Computed values

| crystal | symmetry | theory | layer spacing in the crystal [Å] | shortest contact between layers [Å] |
|---|---|---|---|---|
| Sb$_{3}$O$_{2}$S$_{2}$ | C2/m, #12 | r2SCAN+rVV10 | 5.71 | 3.33 |